r²SCAN predicts that Ca$_2$Pd$_3$AuSn$_4$ (P$\bar{4}$m2) has a permittivity at 633 nm (ε1) of -11 and a permittivity at 633 nm (ε2) of 9.7.
r²SCAN predicts that La$_4$Sn$_5$Ge$_2$ (P2/m) has a permittivity at 633 nm (ε1) of -2.5 and a permittivity at 633 nm (ε2) of 18.
r²SCAN gives Fe$_2$Pd$_3$Cu (P4/mmm) a permittivity at 633 nm (ε1) of -7.0 and a permittivity at 633 nm (ε2) of 25.
r²SCAN gives BaSrPt$_4$ (F$\bar{4}$3m) a permittivity at 633 nm (ε1) of -5.2 and a permittivity at 633 nm (ε2) of 31.
r²SCAN gives MgAg$_2$In$_2$ (P$\bar{3}$m1) a permittivity at 633 nm (ε1) of -0.87 and a permittivity at 633 nm (ε2) of 42.
r²SCAN gives Co$_3$Ru (I4/mmm) a permittivity at 633 nm (ε1) of -4.0 and a permittivity at 633 nm (ε2) of 31.
r²SCAN gives LaMgAu4Ga2 (R-3m) a permittivity at 633 nm (ε1) of -9.6 and a permittivity at 633 nm (ε2) of 15.
r²SCAN gives La2Cu5Ga (Cmcm) a permittivity at 633 nm (ε1) of -8.3 and a permittivity at 633 nm (ε2) of 14.
r²SCAN predicts that SrMgGa$_2$ (Pnma) has a permittivity at 633 nm (ε1) of 2.9 and a permittivity at 633 nm (ε2) of 16.
r²SCAN gives Ni$_4$Pd (Immm) a permittivity at 633 nm (ε1) of -16 and a permittivity at 633 nm (ε2) of 21.
r²SCAN gives Sc$_2$IrPd (P4/mmm) a permittivity at 633 nm (ε1) of -3.6 and a permittivity at 633 nm (ε2) of 11.
r²SCAN predicts that Hf$_3$Cu$_6$Ga$_5$ (Immm) has a permittivity at 633 nm (ε1) of -0.56 and a permittivity at 633 nm (ε2) of 18.
r²SCAN gives Ba$_2$Pd$_6$GeBi (C2/m) a permittivity at 633 nm (ε1) of 2.1 and a permittivity at 633 nm (ε2) of 18.
r²SCAN gives Mg$_3$Ag$_8$ (C2/m) a permittivity at 633 nm (ε1) of -17 and a permittivity at 633 nm (ε2) of 2.8.
r²SCAN predicts that GdCu2Ge2 (I4/mmm) has a permittivity at 633 nm (ε1) of 0.61 and a permittivity at 633 nm (ε2) of 18.
r²SCAN predicts that PdPtSb (Pnma) has a permittivity at 633 nm (ε1) of -2.2 and a permittivity at 633 nm (ε2) of 15.
r²SCAN predicts that YPt7Ge2 (I4/mmm) has a permittivity at 633 nm (ε1) of 4.8 and a permittivity at 633 nm (ε2) of 27.
r²SCAN predicts that Y2ZrIr4Ge3 (P-4m2) has a permittivity at 633 nm (ε1) of 8.4 and a permittivity at 633 nm (ε2) of 14.
r²SCAN gives CaPt$_2$Ge$_2$ (P4/nmm) a permittivity at 633 nm (ε1) of -11 and a permittivity at 633 nm (ε2) of 13.
r²SCAN gives W$_3$Ga (Pm$\bar{3}$n) a permittivity at 633 nm (ε1) of 7.6 and a permittivity at 633 nm (ε2) of 32.
r²SCAN gives Mg$_2$WB$_6$ (P6/mmm) a permittivity at 633 nm (ε1) of 8.9 and a permittivity at 633 nm (ε2) of 1.3.
r²SCAN predicts that ZrIr$_2$Zn (Fm$\bar{3}$m) has a permittivity at 633 nm (ε1) of -8.4 and a permittivity at 633 nm (ε2) of 22.
r2SCAN+rVV10 gives La$_3$Te$_4$ (I$\bar{4}$3d) a permittivity at 633 nm (ε1) of 11 and a permittivity at 633 nm (ε2) of 2.0.
r²SCAN predicts that Ti$_2$Ni$_2$Sb (P4/mbm) has a permittivity at 633 nm (ε1) of 0.11 and a permittivity at 633 nm (ε2) of 33.
r²SCAN gives Ba2Au7Sn (P-4m2) a permittivity at 633 nm (ε1) of -7.3 and a permittivity at 633 nm (ε2) of 13.
r²SCAN gives Ba2CuSbO6 (I4/mmm) a permittivity at 633 nm (ε1) of 1.0 and a permittivity at 633 nm (ε2) of 6.9.
r²SCAN gives Sc$_6$Zn$_2$In (Immm) a permittivity at 633 nm (ε1) of -5.0 and a permittivity at 633 nm (ε2) of 13.
r²SCAN predicts that Ca2IrZn3 (P63/mmc) has a permittivity at 633 nm (ε1) of -7.9 and a permittivity at 633 nm (ε2) of 13.
r²SCAN gives Pt2ZnAl2 (P4/mbm) a permittivity at 633 nm (ε1) of -6.3 and a permittivity at 633 nm (ε2) of 21.
r²SCAN predicts that Mg$_2$In$_8$Sn (P4/mmm) has a permittivity at 633 nm (ε1) of -40 and a permittivity at 633 nm (ε2) of 22.
r²SCAN gives Hf$_4$PdAg (P4/mmm) a permittivity at 633 nm (ε1) of 4.7 and a permittivity at 633 nm (ε2) of 21.
r²SCAN predicts that Pd$_2$ZnBi (P4/mmm) has a permittivity at 633 nm (ε1) of -11 and a permittivity at 633 nm (ε2) of 22.